Computed values

crystal, theory, remark, result
tetragonal AgGaS2 (101) deposited on cubic ZrOS (100), r2SCAN+rVV10, -, ideal work of separation (W_sep) 1.37 J/m^2; closest atomic contact across the interface 2.32 Å; dipole potential step across the interface 1.09 eV
P42/mnm MnO2(100) on P42/mnm TiO2(100), r2SCAN+rVV10, -, ideal work of separation (W_sep) 2.86 J/m^2; closest atomic contact across the interface 1.89 Å; dipole potential step across the interface 0.323 eV
Fe(110) on MoN(0001) (δ-MoN structure), r2SCAN+rVV10, -, separation work 4.28 J/m^2; work of adhesion W_ad (at most 2γ_metal) 4.28 J/m^2; Young–Dupré contact angle 59.5 degrees; interlayer distance at the interface 1.20 Å
trigonal BaSb2O6 (10-12) deposited on trigonal CaSb2O6 (10-12), r2SCAN+rVV10, -, ideal work of separation (W_sep) 2.52 J/m^2; closest atomic contact across the interface 1.97 Å; dipole potential step across the interface -0.114 eV
Cmcm Sr3Sn2O7(100) on Fm-3m NaCl(100), r2SCAN+rVV10, -, ideal work of separation (W_sep) 0.87 J/m^2; closest atomic contact across the interface 2.42 Å; dipole potential step across the interface -1.25 eV
cubic HfB12 (110) deposited on tetragonal CdZnTe2 (100) [zincblende (110)], r2SCAN+rVV10, this method failed a lab check: work of separation, ideal work of separation (W_sep) 1.24 J/m^2
α-CaF2 (110) deposited on orthorhombic K2SO4 (001), r2SCAN+rVV10, -, ideal work of separation (W_sep) 0.542 J/m^2; closest atomic contact across the interface 2.57 Å; dipole potential step across the interface 0.722 eV
"face-centered cubic Pd (111) deposited on tetragonal SnO2 (101), fit 2", r2SCAN+rVV10, this method failed a lab check: work of separation, ideal work of separation (W_sep) 2.06 J/m^2
orthorhombic GdAlO3 (100) deposited on cubic BaSnO3 (110), r2SCAN+rVV10, -, ideal work of separation (W_sep) 2.02 J/m^2; closest atomic contact across the interface 1.84 Å; dipole potential step across the interface 0.58 eV
Imma Zn2SnO4(001) [spinel (100)] on P42/mnm TiO2(110), r2SCAN+rVV10, -, ideal work of separation (W_sep) 1.32 J/m^2; closest atomic contact across the interface 1.79 Å
monoclinic MoO2 (010) deposited on β-TeO3 (0001), r2SCAN+rVV10, this method failed a lab check: work of separation, ideal work of separation (W_sep) 4.10 J/m^2
cubic Fe (100) deposited on tetragonal BiOCl (001), r2SCAN+rVV10, this method failed a lab check: work of separation, ideal work of separation (W_sep) 0.539 J/m^2